With r2SCAN+rVV10, we obtain for LaMg3Sb3 (R-3) a mean Bader charge (La) of 1.63 e, a mean Bader charge (Mg) of 1.55 e and a mean Bader charge (Sb) of -2.09 e.
Calculations on Rb2KAuO2 (Pnnm) with r2SCAN+rVV10 yield a mean Bader charge (Rb) of 0.78 e, a mean Bader charge (K) of 0.82 e, a mean Bader charge (Au) of 0.08 e and a mean Bader charge (O) of -1.23 e.
Calculations on CoPt12Zn3 (P4/mmm) with DFT-r2SCAN yield a mean Bader charge (Co) of 0.80 e, a mean Bader charge (Pt) of -0.27 e and a mean Bader charge (Zn) of 0.81 e.
Calculations on Ba3Mn3N5 (P-1) with DFT-r2SCAN yield a mean Bader charge (Ba) of 1.34 e, a mean Bader charge (Mn) of 1.17 e and a mean Bader charge (N) of -1.51 e.
Calculations on layered lithium niobite with DFT-r2SCAN yield a mean Bader charge (Li) of 0.91 e, a mean Bader charge (Nb) of 1.79 e and a mean Bader charge (O) of -1.35 e.
Calculations on Hf3Rh2C2 (I4/mmm) with DFT-r2SCAN yield a mean Bader charge (Hf) of 1.91 e, a mean Bader charge (Rh) of -1.03 e and a mean Bader charge (C) of -1.84 e.
Calculations on Mg2Ir2B (Immm) with DFT-r2SCAN yield a mean Bader charge (Mg) of 1.60 e, a mean Bader charge (Ir) of -1.65 e and a mean Bader charge (B) of 0.11 e.
With DFT-r2SCAN, we obtain for NiPd3Se6 (R3) a mean Bader charge (Ni) of 0.52 e, a mean Bader charge (Pd) of 0.28 e and a mean Bader charge (Se) of -0.23 e.
Calculations on cobalt trifluoride (C2/c) with r2SCAN+U yield a mean Bader charge (Co) of 2.04 e and a mean Bader charge (F) of -0.68 e.
With DFT-r2SCAN, we obtain for ScPd4Al3 (R-3m) a mean Bader charge (Sc) of 1.64 e, a mean Bader charge (Pd) of -1.62 e and a mean Bader charge (Al) of 1.61 e.
With DFT-r2SCAN, we obtain for Ag2MgZr2F14 (C2/m) a mean Bader charge (Ag) of 1.33 e, a mean Bader charge (Mg) of 1.81 e, a mean Bader charge (Zr) of 2.91 e and a mean Bader charge (F) of -0.74 e.
With r2SCAN+rVV10, we obtain for In2SiS3 (P-1) a mean Bader charge (In) of 0.67 e, a mean Bader charge (Si) of 2.67 e and a mean Bader charge (S) of -1.34 e.
Calculations on HgZn3S4 (Pmn21) with DFT-r2SCAN yield a mean Bader charge (Hg) of 0.60 e, a mean Bader charge (Zn) of 0.97 e and a mean Bader charge (S) of -0.88 e.
Calculations on La2Pt4CuAs3 (P-4m2) with DFT-r2SCAN yield a mean Bader charge (La) of 1.67 e, a mean Bader charge (Pt) of -0.80 e, a mean Bader charge (Cu) of 0.13 e and a mean Bader charge (As) of -0.10 e.
With DFT-r2SCAN, we obtain for CuNbO3 (Pnma) a mean Bader charge (Cu) of 0.85 e, a mean Bader charge (Nb) of 2.83 e and a mean Bader charge (O) of -1.23 e.
Calculations on MgCu2Si2 (I4/mmm) with DFT-r2SCAN yield a mean Bader charge (Mg) of 1.66 e, a mean Bader charge (Cu) of -0.28 e and a mean Bader charge (Si) of -0.55 e.